Calculated properties

Formula & Symmetry & System & Functional & Remark & Result & observed \\
\hline
Y4Pt3Cu & Pm & - & r2SCAN meta-GGA & - & λ at the reflectance dip 560 nm; reflectivity at the dip wavelength 43 % & - \\
Cu$_3$TaTe$_2$Se$_2$ & Cmm2 & - & r2SCAN+rVV10 & - & per-axis rms displacement of Cu atoms from equilibrium at 0 K 0.049 Å; per-axis rms displacement of Ta atoms from equilibrium at 0 K 0.030 Å; per-axis rms displacement of Te atoms from equilibrium at 0 K 0.038 Å; per-axis rms displacement of Se atoms from equilibrium at 0 K 0.042 Å & - \\
Sr$_2$TiTaO$_6$ & Fm$\bar{3}$m & (100)-oriented surface & r2SCAN meta-GGA & - & specific surface energy 1.34 J m⁻² & - \\
C$_{18}$H$_{19}$NO & P$\bar{1}$ & - & r2SCAN+rVV10 & - & electron DOS mass m$_{de}$ 2.8 m_0; conduction band effective density of states N$_c$ at room temperature 1.2e+20 per cm³; CB1–CB2 separation 0.10 eV; m$_h$* 16 m_0; hole DOS mass m$_{dh}$ 8.7 m_0; effective valence band density of states (300 K) 6.4e+20 per cm³ & - \\
P63/mmc Zr(10-10) on I4/mcm Ir3Si(101) & - & - & r2SCAN+rVV10 & - & work of separation per unit area 5.35 J m⁻²; d$_{min}$ (film–substrate) 2.51 Å; contact potential across the interface -1.35 eV & - \\
BaRhPdAs$_2$ & I$\bar{4}$m2 & - & r2SCAN meta-GGA & - & λ at the reflectance dip 430 nm; reflectivity at the dip wavelength 29 % & - \\
BaNi$_4$O$_8$ & R$\bar{3}$m & - & r2SCAN+U and HSE06 & - & static dielectric constant ε$_0$ 10.6 & - \\
Ag$_2$MgSnSe$_4$ & I$\bar{4}$ & temperature: 300 & Boltzmann equation in r2SCAN & - & mean κ$_{lat}$ at room temperature obtained by solving the phonon Boltzmann equation with r2SCAN force constants 0.60 W/(m·K); κ$_{lat}$ along the lowest-conductivity axis (T = 300 K, BTE, r²SCAN) 0.57 W/(m·K); ratio of maximum to minimum directional lattice thermal conductivity at room temperature from the Boltzmann transport equation with the r2SCAN functional 1.09; mean phonon Γ/ω (r2SCAN, 300 K) 6.5 %; coherence fraction κ$_C$/(κ$_P$ + κ$_C$) at room temperature from r2SCAN BTE calculations 18.08 % & - \\
BeCdSi2P4 & I-4 & - & DFT (PBEsol) & - & electron effective mass 0.34 m_0 & - \\
LaNbO$_4$ & I4$_1$/a & T = 600 K & r2SCAN meta-GGA & - & lattice heat conductivity 1.9 W/(m·K); lattice contribution to thermal conductivity in the isotopically pure limit 1.9 W/(m·K); lattice thermal conductivity including grain-boundary scattering (100 nm grains) 1.8 W/(m·K); lattice heat diffusivity 0.69 mm²/s; C$_V$/V 2.72 MJ/(m³ K); heat-capacity-weighted anharmonic phonon linewidth as a percentage of frequency 6.7 & - \\
SiC & Cmmm & under 6 GPa pressure & r2SCAN+D3(BJ) & - & unit-cell parameter a 3.658 Å; lattice parameter b 9.575 Å; cell parameter along the c axis 3.109 Å; ρ 2.446 g/cm³; mean distance to the closest neighbouring atom 1.607 Å; shortest center-to-vertex distance in the C coordination polyhedron 1.365 Å & SiC (phase not stated) at ambient pressure: density 3.22 g/cm³ (true density) \\
Ca$_3$Bi$_2$O & Pbam & - & r2SCAN+rVV10 & - & formation energy from the elements -1.61 eV/atom & - \\
LaZnGa$_2$ & Pnma & - & r2SCAN meta-GGA & - & Ga 4s orbital occupancy per atom 1.1; barycentre of the filled part of the Ga 4s band referenced to the Fermi energy -6.54 eV; Ga 4p orbital occupancy per atom 2.5; barycentre of the filled part of the Ga 4p band referenced to the Fermi energy -2.49 eV & - \\
La$_3$RhO$_6$ & R$\bar{3}$ & (10$\bar{1}$1)-oriented surface & r2SCAN meta-GGA & may be polar & specific surface energy 1.15 J m⁻² & - \\
RbAgC$_2$N$_2$ & R$\bar{3}$m & - & HSE06 hybrid DFT & - & theoretical bandgap energy 4.96 eV & - \\
La4CuTe3 & Cmmm & - & r2SCAN+rVV10 & - & N(E$_F$) with SOC 0.74 per eV per atom & - \\
PtAg$_5$ & Cmmm & - & r2SCAN meta-GGA & - & V/N 16.8 Å^3/atom & - \\
Bi$_2$MnGaO$_6$ & P1 & - & r2SCAN+U and HSE06 & signs depend on the cell's orientation & piezoelectric strain tensor component d$_{11}$ 5.5 pC/N; piezoelectric strain tensor component d$_{12}$ 9.1 pC/N; piezoelectric strain tensor component d$_{13}$ 0.6 pC/N; piezoelectric strain tensor component d$_{14}$ 17.6 pC/N; piezoelectric strain tensor component d$_{15}$ 0.6 pC/N; piezoelectric strain tensor component d$_{16}$ -53.9 pC/N & - \\
LaPuBr$_5$ & P2$_1$/m & - & r2SCAN+rVV10 & - & E$_{hull}$ 21 meV per atom; cohesive energy E$_c$ 4.26 eV/atom; ρ 5.85 g/cm³; energy of formation including the spin-orbit interaction -2.035 eV/atom & - \\
Y$_4$Zn$_3$In & R$\bar{3}$m & +2% (11$\bar{2}$0) biaxial strain & MGGAC & - & average DOS within approximately ±0.2 eV of the Fermi level 0.702 states/eV per atom & - \\
Fe$_2$O$_3$ & P$\bar{3}$1c & - & r2SCAN+U & - & formation energy from the elements -1.61 eV/atom & Fe2O3 (R-3c): formation enthalpy -824.2 kJ/mol \\
CuHg$_2$GaS$_4$ & I$\bar{4}$ & nitrogen-on-sulfur substitution ($\mathrm{N_{S}}$), in the growth regime where the defect forms most readily & r2SCAN with HSE06 band edges & - & formation energy in the +1 charge state with the Fermi level at the valence band maximum 4.06 eV; formation energy in the 0 charge state with the Fermi level at the valence band maximum 3.86 eV; formation energy in the -1 charge state with the Fermi level at the valence band maximum 3.88 eV & - \\
MgPd2Cu & I4/mmm & - & r2SCAN meta-GGA & - & K$_0$ 136 GPa & - \\
ScAl$_2$B$_6$ & P6/mmm & - & DFT (PBEsol) & - & V/N 8.9 Å^3/atom & - \\